DFT results

* Al₃Y₃AgCuZn in P6̄, No. 174: PET-MAD-S 1.6 (machine-learned potential) E_form -0.52 eV per atom
* TaFe₃ intermetallic in Pm3̄m, No. 221: r²SCAN (remark: doubtful) E_form 0.16 eV per atom
* CdHgZn₅O₇ (cadmium mercury zinc oxide) in R3m, No. 160: GGA-PBEsol E_form -1.18 eV per atom
* Pb2MgNpO6 in C2/m: r2SCAN+U E_form -2.32 eV per atom